Calculated properties

At the r2SCAN level, HfSn(BO3)2 in R-3 shows an electron polaron coupling constant α of 4.36, a binding energy of the electron polaron of 230 meV, a hole Fröhlich coupling constant of 4.97, a h⁺ polaron binding energy of 265 meV, a polaron-renormalized hole effective mass of 6.0 mₑ and an effective longitudinal optical phonon frequency of 49 meV.
According to r2SCAN+rVV10 and r2SCAN, orthorhombic TaOF3 in Cmcm, #63 has an electron polaron coupling constant α of 3.83, a binding energy of the electron polaron of 240 meV, a hole Fröhlich coupling constant of 5.65 and an effective longitudinal optical phonon frequency of 61 meV.
At the r2SCAN level, monoclinic SrZnAs2O7 in P21/c, #14 shows an electron polaron coupling constant α of 2.36, a binding energy of the electron polaron of 123 meV, an electron polaron effective mass of 0.70 mₑ and an effective longitudinal optical phonon frequency of 50 meV.
At the r2SCAN level, orthorhombic Ag2BiO3 in Pnn2, #34 shows an electron polaron coupling constant α of 2.22, a binding energy of the electron polaron of 86 meV, an electron polaron effective mass of 3.5 mₑ, a hole Fröhlich coupling constant of 1.62, a h⁺ polaron binding energy of 62 meV and a polaron-renormalized hole effective mass of 1.7 mₑ.
According to r2SCAN, monoclinic Ba2CaB2S6 in C2/m, #12 has an electron polaron coupling constant α of 2.97, a binding energy of the electron polaron of 87 meV, an electron polaron effective mass of 1.7 mₑ and an effective longitudinal optical phonon frequency of 28 meV.
According to r2SCAN+rVV10 and r2SCAN, tetragonal AgMg2GaSe4 in I-42m, #121 has an electron polaron coupling constant α of 0.455, a binding energy of the electron polaron of 16 meV, an electron polaron effective mass of 0.19 mₑ and an effective longitudinal optical phonon frequency of 35 meV.
At the r2SCAN+rVV10 and r2SCAN level, portlandite (Ca(OH)2) shows an electron polaron coupling constant α of 2.66, a binding energy of the electron polaron of 190 meV, an electron polaron effective mass of 0.85 mₑ, a hole Fröhlich coupling constant of 5.46, a h⁺ polaron binding energy of 406 meV and an effective longitudinal optical phonon frequency of 69 meV.
At the r2SCAN level, triclinic PtSi3As2 in P1, #1 shows an electron polaron coupling constant α of 0.051, a binding energy of the electron polaron of 1.9 meV, an electron polaron effective mass of 0.23 mₑ, a hole Fröhlich coupling constant of 0.056, a h⁺ polaron binding energy of 2.1 meV and a polaron-renormalized hole effective mass of 0.30 mₑ.
At the r2SCAN+rVV10 and r2SCAN level, orthorhombic Ca(SCN)2·2H2O in Pnma, #62 shows an electron polaron coupling constant α of 6.59, a hole Fröhlich coupling constant of 7.18 and an effective longitudinal optical phonon frequency of 36 meV.
According to r2SCAN, monoclinic SrCa(O2)2 in C2/m, #12 has an electron polaron coupling constant α of 4.05, a binding energy of the electron polaron of 211 meV and an effective longitudinal optical phonon frequency of 48 meV.
At the r2SCAN level, rhombohedral Zn3Al2Se6 in R3, #146 shows an electron polaron coupling constant α of 0.525, a binding energy of the electron polaron of 17 meV, an electron polaron effective mass of 0.19 mₑ, a hole Fröhlich coupling constant of 1.53, a h⁺ polaron binding energy of 49 meV and a polaron-renormalized hole effective mass of 1.6 mₑ.
According to r2SCAN+rVV10 and r2SCAN, rhombohedral Ba2AuP in R3m, #160 has an electron polaron coupling constant α of 0.646, a binding energy of the electron polaron of 17 meV, an electron polaron effective mass of 0.48 mₑ and an effective longitudinal optical phonon frequency of 25 meV.
At the r2SCAN+rVV10 and r2SCAN level, tetragonal BaCuAsS4 in I-4, #82 shows an electron polaron coupling constant α of 1.39, a binding energy of the electron polaron of 27 meV, an electron polaron effective mass of 0.78 mₑ, a hole Fröhlich coupling constant of 1.95, a h⁺ polaron binding energy of 39 meV and a polaron-renormalized hole effective mass of 1.7 mₑ.
At the r2SCAN+rVV10 and r2SCAN level, Ca2CdAs2 in Cmc21 shows an electron polaron coupling constant α of 0.449, a binding energy of the electron polaron of 12 meV, an electron polaron effective mass of 0.17 mₑ, a hole Fröhlich coupling constant of 0.743, a h⁺ polaron binding energy of 20 meV and a polaron-renormalized hole effective mass of 0.41 mₑ.
According to r2SCAN+rVV10 and r2SCAN, tetragonal Ga2TeSe2 in I41md, #109 has an electron polaron coupling constant α of 0.630, a binding energy of the electron polaron of 16 meV, an electron polaron effective mass of 0.42 mₑ, a hole Fröhlich coupling constant of 0.950, a h⁺ polaron binding energy of 24 meV and a polaron-renormalized hole effective mass of 1.3 mₑ.
At the r2SCAN level, tetragonal Ag2MgSnS4 in P-42m, #111 shows an electron polaron coupling constant α of 0.447, a binding energy of the electron polaron of 16 meV, an electron polaron effective mass of 0.22 mₑ, a hole Fröhlich coupling constant of 0.963, a h⁺ polaron binding energy of 35 meV and a polaron-renormalized hole effective mass of 1.3 mₑ.
According to r2SCAN, monoclinic RbZnPO4 in P21, #4 has an electron polaron coupling constant α of 3.68, a binding energy of the electron polaron of 149 meV, an electron polaron effective mass of 1.1 mₑ, a hole Fröhlich coupling constant of 14.2 and an effective longitudinal optical phonon frequency of 38 meV.
According to r2SCAN, monoclinic LaAl3O6 in C2/c, #15 has an electron polaron coupling constant α of 2.65, a binding energy of the electron polaron of 152 meV, an electron polaron effective mass of 0.83 mₑ, a hole Fröhlich coupling constant of 6.36 and an effective longitudinal optical phonon frequency of 55 meV.
At the r2SCAN+rVV10 and r2SCAN level, Sr2ZnBiN in P21/m shows an electron polaron coupling constant α of 0.996, a binding energy of the electron polaron of 31 meV, an electron polaron effective mass of 0.89 mₑ, a hole Fröhlich coupling constant of 0.575, a h⁺ polaron binding energy of 18 meV and a polaron-renormalized hole effective mass of 0.15 mₑ.
According to r2SCAN+rVV10 and r2SCAN, rhombohedral CdSe in R3m, #160 has an electron polaron coupling constant α of 0.375, a binding energy of the electron polaron of 9.6 meV, an electron polaron effective mass of 0.10 mₑ, a hole Fröhlich coupling constant of 0.988, a h⁺ polaron binding energy of 26 meV and an effective longitudinal optical phonon frequency of 26 meV.
At the r2SCAN level, orthorhombic SrYO(BO3) in Pnma, #62 shows an electron polaron coupling constant α of 2.62, a binding energy of the electron polaron of 164 meV, an electron polaron effective mass of 0.96 mₑ, a hole Fröhlich coupling constant of 7.83 and an effective longitudinal optical phonon frequency of 60 meV.
According to r2SCAN, hexagonal SrZnOTe in P63mc, #186 has an electron polaron coupling constant α of 0.924, a binding energy of the electron polaron of 31 meV, an electron polaron effective mass of 0.26 mₑ, a hole Fröhlich coupling constant of 1.63, a h⁺ polaron binding energy of 54 meV and a polaron-renormalized hole effective mass of 1.1 mₑ.
According to r2SCAN, orthorhombic La2NCl3 in Ibam, #72 has an electron polaron coupling constant α of 6.53, a hole Fröhlich coupling constant of 6.49 and an effective longitudinal optical phonon frequency of 28 meV.
According to r2SCAN+rVV10 and r2SCAN, tetragonal NaGaTe2 in I4/mcm, #140 has an electron polaron coupling constant α of 0.749, a binding energy of the electron polaron of 14 meV, an electron polaron effective mass of 0.25 mₑ, a hole Fröhlich coupling constant of 1.15, a h⁺ polaron binding energy of 22 meV and a polaron-renormalized hole effective mass of 0.61 mₑ.